[MACE-MPA-0 (machine-learned potential)] CMn2 (No. 140): volume of the unit cell = 98.38 Å³, number of atoms in the cell = 12, volume per atom = 8.199 Å³
[DFT-r2SCAN] O6Sr3V (No. 36): volume of the conventional unit cell (40 atoms) = 666.8 Å³
[DFT-PBEsol] Ga2Ir (No. 225): volume of the unit cell (12 atoms) = 201.7 Å³, volume per atom = 16.81 Å³
[DFT-PBEsol] NiSi2 (Fm-3m): unit cell volume (12 atoms) = 156.7 Å³, volume per atom = 13.05 Å³
[DFT-r2SCAN] CdCePt (No. 189): cell volume V (Z = 3) = 207.8 Å³
[DFT-PBEsol] C2Gd (No. 139) (remark: not the ground state): unit cell volume = 83.75 Å³, number of atoms in the cell = 6
[vdW-DF3-opt2] Pd2AuSn (Fm-3m): unit cell volume = 269.2 Å³, number of atoms in the cell = 16
[PET-OMAD-S (machine-learned potential)] AgAl2Au (No. 99): volume of the conventional unit cell (4 atoms) = 65.16 Å³